DFT (r2SCAN) predicts that Co19NiAl15 [I4, tetragonal] (remark: the magnetic order is undecided) has a largest atomic moment of 1.75 μB, a magnetisation of 0.42 T, a size of the spin polarisation at Fermi level of 27 % and a lead of parallel spins over the best other order of -1.4 meV per magnetic atom.
r²SCAN + spin-orbit coupling predicts that holes in Zn2(BO3)(OH) [P21, monoclinic] has a Seebeck coefficient at 900 K (doping 1e+18 per cm³) of 822 μV/K, a Seebeck coefficient at 900 K (doping 1e+19 per cm³) of 623 μV/K, a Seebeck coefficient at 900 K (doping 1e+20 per cm³) of 425 μV/K and a Seebeck coefficient at 900 K (doping 1e+21 per cm³) of 225 μV/K.
r²SCAN+rVV10 predicts that Fm-3m CaF2(111) on P41212 TeO2(110) has a work of separation of 0.386 J/m², a shortest distance across of 2.33 Å and an interface dipole of 0.0915 eV.
MACE-MPA-0 (machine-learned potential) gives CaCuN [P42/mmc, tetragonal] a volume of 15.4 Å³/atom.
Experimentally, unstrained WSe2 (2H, P63/mmc) has a smallest direct gap of 1.73 eV. rev-vdW-DF2 predicts that 2H-tungsten diselenide (+3.38% shear deformation between [11-20] and [1-100]) has a computed smallest direct gap of 1.511 eV.
DFT-PBEsol predicts that MoPAs [Cmc21, orthorhombic] (-2.25% isotropic strain within the (001) plane) has a lowest optical phonon at the zone centre (negative if imaginary) of 146.4 cm⁻¹.
r²SCAN + spin-orbit coupling gives holes in ordered Hg0.5Cd0.5Te [P3m1, trigonal] (remark: The undoped crystal's own electrons and holes change the coefficient by 10 μV/K or more up to 10¹⁹ per cm³ at 300 K, up to 10¹⁹ at 600 K and up to 10²⁰ at 900 K, and the second set's often at heavier doping and lower temperature too. Those values, of which some even have their sign reversed, hang on the gap, and on giving electrons and holes the same relaxation time. r2SCAN usually makes a gap too narrow. HSE06 gives these bands a gap of 0.34 eV) a highest power factor over relaxation time (with a coefficient of at least 100 microvolt per K, 300 K) of 3.9 ×10¹⁰ W/(m K² s).
r²SCAN+rVV10 gives C3H6N4O [P21/c, monoclinic] a hole mass (at 13° from c) of 22 m_e.
hybrid DFT (HSE06) gives CaCoN3 [C2/m, monoclinic] a computed least direct gap of 1.89 eV.
B3LYP gives Gd(NO3)(OH)2 [P21, monoclinic] a computed band gap of 5.96 eV.
r²SCAN+rVV10 gives C4H6N6O3 [C2/c, monoclinic] a gap slope with pressure of 20.0 meV/GPa, a computed gap slope with log volume of -0.30 eV, a computed least direct gap slope with log volume of -0.28 eV and a hydrostatic bulk modulus of 14.9 GPa.
hybrid DFT (HSE06) gives a (100) slab of CuP2 (copper diphosphide) [P21/c, monoclinic] (top layer Cu, then P, from the bulk band edges) a surface ionization energy of 4.51 eV.
r²SCAN+rVV10 gives SiSH2 [Cm] a lowest optical phonon at the zone centre (negative if imaginary) of -44.89 cm⁻¹.
r²SCAN+D3(BJ) gives SiH4 [C2/c] (at 4 GPa) an onset of strong absorption (10 per μm) of 6.653 eV, a reflectance at 589 nm of 8.997 %, a refractive index at 589 nm of 1.857, an extinction coefficient at 589 nm of 0.000, a refractive index at 193 nm of 2.619 and an extinction coefficient at 193 nm of 0.089.
r²SCAN+rVV10 predicts that Fm-3m Cu(100) on I4/mmm Hf3Te2(001) has a work of separation of 1.08 J/m², a shortest distance across of 2.72 Å and a contact potential of 0.476 eV.
r²SCAN+rVV10 with HSE06 band edges predicts that CaO2H2(0001) on a K2PdCl6(111) substrate has a valence offset (film less substrate) of 0.80 eV and a conduction offset (film less substrate) of 4.81 eV.